When Mg0.56Si0.33Al0.06Ti0.05O1.41 glass is calculated with a learned potential, the mass per unit volume is 2.793 g/cc, the number density n is 81.979 atoms/nm³ and the ⟨CN_cation⟩ is 4.552.